crystal & space group & system & measured & theory & remark & result \\
\hline
Fr3MnBr5 & #140 & - & - & r²SCAN+U+rVV10 & - & net magnetic moment μ 0.56 μ_B/atom \\
MnCO3 & P2/c & - & - & HSE06 & - & computed band gap 5.27 eV \\
BaPdCuSn2 & #129 & - & - & r²SCAN & - & wavelength of the reflectance dip 440 nm; reflectance R(λ_dip) 28 % \\
Mg2Au2SbAs & Pm & - & - & r²SCAN & - & worst-axis ρ0λ 60.5 ×10⁻¹⁶ Ω m² \\
ScRhNiIn & #216 & - & - & PBEsol & - & electronic density of states near the Fermi level (within about 0.2 eV) 0.757 states/eV per atom; mean Fermi velocity ⟨vF⟩ 4.093 10⁵ m/s; direction-averaged ωp 5.270 eV; directionally averaged resistivity–mean free path product 8.772 10⁻¹⁶ Ω m² \\
CrNiP(001) surface & #62 & top layer Cr, then P & - & r²SCAN & - & m_loc of the uppermost Cr sites 3.34 μ_B \\
Na3IrH6 & Pnma & - & - & r²SCAN & - & Fröhlich coupling constant α for electrons 3.14; e⁻ polaron binding energy 131 meV; polaron effective mass m*p (electron) 1.3 mₑ; mean longitudinal optical phonon energy 40 meV \\
ScAlO3 (scandium aluminate) & #167 & - & - & WC & - & formation enthalpy -3.27 eV/atom \\
NaCaCoH6 & #216 & - & - & G0W0+BSE & - & refractive index n at 589 nm with electron-hole interaction 1.976 \\
L12 Pt3Ag & Pm-3m & -1.6% uniaxial strain along [001] & - & LDA & - & lowest zone-center optical phonon frequency (negative if imaginary) 124.2 1/cm \\
Zr3Ta2Ge3 & #193 & - & - & r²SCAN & - & mean atoms-in-molecules (AIM) charge on Zr 1.23 e; mean atoms-in-molecules (AIM) charge on Ta 0.57 e; mean atoms-in-molecules (AIM) charge on Ge -1.61 e \\
NaAl(CO3)(OH)2 (dihydroxyaluminum sodium carbonate) & #74 & - & density = 2.436 g/cm³ (dawsonite, single crystal, measured density) & r²SCAN & - & modulus of rigidity 24.4 GPa; modulus of elasticity 64.5 GPa; ν 0.32; mass density 2.45 g/cm³; modulus of hydrostatic compression 58.3 GPa; elastic anisotropy index Aᵁ 2.9 \\
SrAuBi2 & - & (100)-oriented slab, about 7 Å thick (on the ordered crystal's own axes), with Ba for the outermost Sr & - & PBEsol & - & E_vac − EF 3.17 eV \\
Ti2NbSi2 & P4/mbm & -1.5% uniaxial strain along [110] & - & PET-OMat-S (machine-learned potential) & - & lowest zone-center optical phonon frequency (negative if imaginary) 129.5 1/cm \\
Zr5GaSb2 & #140 & - & - & r²SCAN & - & absorption cross section per unit volume of a small sphere in water from 400 to 700 nm 17 μm²/μm³; absorption cross section per unit volume of a small sphere in water from 700 to 1350 nm 6.3 μm²/μm³ \\
Ca5Pt4Ag & #123 & - & - & r²SCAN & - & Im ε_inter at ħω = 0.5 eV 16; Im ε_inter at ħω = 0.75 eV 30; Im ε_inter at ħω = 1 eV 40; Im ε_inter at ħω = 1.25 eV 57; Im ε_inter at ħω = 1.5 eV 39; Im ε_inter at ħω = 2 eV 13 \\
CaGd2O4 & #227 & - & - & r²SCAN & - & E_hull 78 meV atom⁻¹; E_coh per atom 6.57 eV/atom; mass density 6.03 g/cm³ \\
A15 Mo3Al & #223 & dilute limit of Sb doping & - & r²SCAN & it replaces Al & enthalpy of dissolution per solute atom at saturation 0.19 eV; solute misfit volume 5.7 Å³ per solute atom \\
ZrW2O8 (zirconium tungstate) & #198 & - & - & r²SCAN & - & electron effective mass 3.20 mₑ \\
La2Fe2O7 & Fd-3m & (111) surface, ending in 3 O over O and La3Fe & - & r²SCAN & - & E_vac − EF 5.35 eV \\
Cs2NaTiF6 & #12 & - & - & r²SCAN+U & - & net magnetic moment μ 0.10 μ_B/atom \\
Rh2P/Si(111) contact & - & - & - & r²SCAN & - & interfacial energy -0.26 J/m^2 \\
SrTiPt2Al & I-4m2 & (101) surface, ending in Sr over Al & - & r²SCAN & - & E_vac − EF 2.17 eV \\
cubic scandium oxide & - & magnesium-vacancy pair (Mg_{Sc}–Vac_{O}) & - & PBE0 & - & association energy (positive means attraction) for Mg_{Sc} (q = -1) + Vac_{O} (q = +2) -> (Mg_{Sc}–Vac_{O}) (q = +1) 0.98 eV; association energy (positive means attraction) for Mg_{Sc} (q = -1) + Vac_{O} (q = +1) -> (Mg_{Sc}–Vac_{O}) (q = 0) 0.50 eV; association energy (positive means attraction) for Mg_{Sc} (q = -1) + Vac_{O} (q = 0) -> (Mg_{Sc}–Vac_{O}) (q = -1) 0.06 eV \\